Formula & Symmetry & Theory & Remark & Result \\
\hline
monoclinic Mg$_5$Al$_2$ & C2/m & r²SCAN & - & unit-cell volume (Z = 2) 286.2 Å³ \\
triclinic MgZn$_3$Ge$_4$As$_8$ & P1 & PET-OMat-S (machine-learned potential) & - & unit-cell volume (16 atoms) 385.2 Å³; volume per atom 24.07 Å³ \\
α-K$_2$AgF$_4$ & - & r²SCAN & - & unit-cell volume (28 atoms) 491.7 Å³; volume per atom 17.56 Å³ \\
rhombohedral Li$_2$ZrMoO$_6$ & R$\bar{3}$ & MACE-MPA-0 (machine-learned potential) & - & unit-cell volume (hexagonal axes, 30 atoms) 340.7 Å³ \\
monoclinic Na$_3$InBr$_4$ & P2/c & r²SCAN+rVV10 & - & unit-cell volume (Z = 2) 453.6 Å³ \\
tetragonal SnSrTi$_2$O$_6$ & P4mm & SevenNet-l3i5 (machine-learned potential) & doubtful: it relaxed to a cell whose proportions differ from the given one's by over 8% & unit-cell volume (10 atoms) 136.1 Å³ \\
inverse spinel MgFe$_2$O$_4$ & Imma & SevenNet-l3i5 (machine-learned potential) & - & unit-cell volume 307.6 Å³; number of atoms in the cell 28 \\
CsErS2 & R-3m & SevenNet-0 (machine-learned potential) & - & unit-cell volume (hexagonal axes) 348.4 Å³; number of formula units Z 3; volume per atom 29.03 Å³ \\
orthorhombic GaAlPSb & Pmm2 & PET-OMAD-S (machine-learned potential) & - & unit-cell volume (4 atoms) 96.94 Å³ \\
tetragonal Sr$_2$ScTaO$_6$ & I4/m & PBEsol & - & unit-cell volume 258.2 Å³; number of atoms in the cell 20 \\
Ti4IrZn & P4/mmm & r²SCAN & - & unit-cell volume (6 atoms) 94.21 Å³ \\
orthorhombic CaRhIn & Pnma & r²SCAN & - & unit-cell volume 261.8 Å³; number of atoms in the cell 12 \\
Zn2InAl6As7Te2 & Cmc21 & r²SCAN & - & unit-cell volume (Z = 4) 1773 Å³ \\
orthorhombic Sr$_5$As$_2$S$_2$ & Cmcm & r²SCAN & - & unit-cell volume (Z = 4) 1137 Å³ \\
hexagonal MgSc$_2$SiO$_6$ & P$\bar{6}$m2 & MACE-MPA-0+D3(BJ) (machine-learned potential) & - & unit-cell volume (Z = 1) 106.9 Å³ \\
cubic BaSrRu$_2$O$_6$ & Fm$\bar{3}$m & SevenNet-0 (machine-learned potential) & - & unit-cell volume 521.7 Å³; number of formula units Z 4; volume per atom 13.04 Å³ \\
orthorhombic NiHg$_3$ & Cmmm & r²SCAN & - & unit-cell volume (Z = 2) 170.0 Å³; volume per atom 21.25 Å³ \\
FeH(OH)F2·H2O & C2/m & r²SCAN+rVV10 & - & unit-cell volume 314.3 Å³; number of formula units Z 4; volume per atom 8.730 Å³ \\
orthorhombic Sc$_5$Ge$_2$Te$_2$ & Cmce & PBEsol & - & unit-cell volume (Z = 4) 757.1 Å³; volume per atom 21.03 Å³ \\
rock-salt RbCl & Fm$\bar{3}$m & PET-OMat-S (machine-learned potential) & - & unit-cell volume 301.1 Å³; number of atoms in the cell 8 \\
hexagonal Ni$_3$SnBi & P$\bar{6}$m2 & PBE & - & unit-cell volume (Z = 1) 83.57 Å³; volume per atom 16.71 Å³ \\
orthorhombic Cu$_2$CdSnSe$_4$ & Ama2 & PBEsol & - & unit-cell volume (Z = 4) 771.8 Å³; volume per atom 24.12 Å³ \\
monoclinic C$_5$H$_4$OS$_3$ & P2$_1$/c & r²SCAN+rVV10 & - & unit-cell volume 627.6 Å³; number of atoms in the cell 52; volume per atom 12.07 Å³ \\
hexagonal GeTe & P6$_3$/mmc & PBEsol & - & unit-cell volume (Z = 2) 105.0 Å³ \\
Hf2TiO6 & P42/mnm & r²SCAN & - & unit-cell volume (18 atoms) 212.6 Å³; volume per atom 11.81 Å³ \\
rhombohedral SrLaAsS & R3m & SevenNet-0 (machine-learned potential) & - & unit-cell volume (hexagonal axes, 12 atoms) 350.3 Å³ \\
BaHgO2 & R-3m & r²SCAN & - & unit-cell volume (hexagonal axes) 286.0 Å³; number of formula units Z 3 \\
orthorhombic CuTaS$_3$ & Pnma & r²SCAN & - & unit-cell volume 398.0 Å³; number of atoms in the cell 20 \\
triclinic KHCO$_3$ & P1 & r²SCAN & - & unit-cell volume 77.52 Å³; number of formula units Z 1 \\
trigonal LaBiIn$_2$O$_6$ & P$\bar{3}$m1 & PBEsol & - & unit-cell volume (10 atoms) 153.3 Å³ \\
tetragonal BaNi$_2$As$_2$ & I4/mmm & r²SCAN & - & unit-cell volume 200.8 Å³; number of formula units Z 2 \\
trigonal InAl$_3$P$_3$Sb & P3m1 & r²SCAN & - & unit-cell volume 191.0 Å³; number of atoms in the cell 8 \\